First-principles data

| Formula | Space group | System | Functional | Remark | Result |
|---|---|---|---|---|---|
| RaZnH4 | Pnma | - | DFT-r2SCAN | - | d_NN(Zn–H) 1.63 Å; d_NN(Ra–H) 2.81 Å |
| Sr-Au compound Sr4Au | Pm-3m | - | DFT-r2SCAN | metallic, and in good metals electrons carry most of the heat | B/G 1.80; P-wave velocity V_P 2.98 km s⁻¹; shear sound velocity 1.68 km s⁻¹; average sound speed v_avg 1.87 km s⁻¹; Debye characteristic temperature 154 K; amorphous limit of the lattice thermal conductivity 0.27 W/mK |
| In0.1875Ga0.8125As0.25P0.5625Sb0.1875/In0.875Al0.125As0.1875P0.8125 interface on InP(001) | - | - | HSE06 + spin-orbit coupling | - | conduction band offset of the second layer with respect to the first layer -0.0756 eV; valence band offset of the first layer with respect to the second layer 0.499 eV; computed energy gap of the first layer 0.984 eV; computed energy gap of the second layer 1.41 eV |
| Sr-Ag-Ga-Sn compound SrAg2GaSn | I4mm | Cu replacing Ag, 1 out of 10 | r²SCAN+rVV10 | - | DOS within ~0.4 eV of E_F 0.410 states/eV per atom |